Simulation summary

compound; symmetry; theory; remark; net magnetic moment [μB/formula unit]
SrV2MoO8; C2/m; r²SCAN; another spin order may be lower; 2.00
Ba2YbBiO6; R-3; r²SCAN; -; 0.00
CsBrO3; R3m; r²SCAN; -; 0.00
YMn3Si2; P6/mmm; r²SCAN; -; 0.00
Ba3FeSn2O9; P-3m1; GGA-PBEsol; -; 4.00
CsLiMnTe2; I-4m2; PBEsol+SOC; not the ground state; 5.00
Y2RuGa6; Fm-3m; rev-vdW-DF2; -; 0.00
ThCu4Zn2Al6; Immm; r2SCAN+rVV10; -; 0.00